crystal & space group & functional & result \\
\hline
Rb$_2$CuAgZn$_2$S$_4$ & C2/m, monoclinic & DFT-PBEsol & conventional cell volume 466.6 Å³; number of atoms in the cell 20; volume per atom 23.33 Å³ \\
MoFeCu$_2$ & Pmmm, orthorhombic & DFT-PBEsol & conventional cell volume 49.01 Å³; number of atoms in the cell 4 \\
potassium peroxide & P$\bar{6}$2m, hexagonal & PBEsol+D3 & unit cell volume (12 atoms) 207.0 Å³ \\
ZrSiC$_2$ & P3m1, trigonal & PET-MAD-S 1.6 (machine-learned potential) & cell volume 107.0 Å³; number of formula units Z 2 \\
YInC$_3$N$_6$ & Cm, monoclinic & PET-OMAD-S (machine-learned potential) & unit cell volume (Z = 2) 264.5 Å³ \\
Cu2MgSiSeTe3 & Cm & hybrid DFT (HSE06) & unit-cell volume (Z = 2) 423.9 Å³ \\
ZrW2 & P63/mmc & DFT-PBEsol & conventional cell volume (Z = 4) 218.0 Å³ \\
W$_2$SnS$_4$Se$_2$ & P3m1, trigonal & rVV10 & unit cell volume 190.1 Å³; number of atoms in the cell 9 \\
Mg4Se3S & P-43m & PBE+D3(BJ)+U & unit-cell volume 198.9 Å³; number of formula units Z 1 \\
Na$_2$NiBr$_5$ & I4mm, tetragonal & DFT-PBEsol & unit-cell volume 438.9 Å³; number of atoms in the cell 16 \\
Be$_3$CdS$_3$Se & R3m, rhombohedral & PET-OMat-S (machine-learned potential) & cell volume (hexagonal axes) 421.9 Å³; number of formula units Z 3 \\
Sc$_4$MgZnO$_8$ & F$\bar{4}$3m, cubic & DFT (LDA) & unit cell volume (56 atoms) 637.4 Å³ \\